Simulation summary

compound; symmetry; functional; hole mass (harmonic mean over directions) [m_e]; shear modulus (Hill average) [GPa]; Young's modulus (Hill average) [GPa]; elastic constant C11 [GPa]; elastic constant C12 [GPa]
MgB2Se4; I4/m, no. 87; DFT-r2SCAN; 0.548; 24.66; 60.02; 55.35; 18.64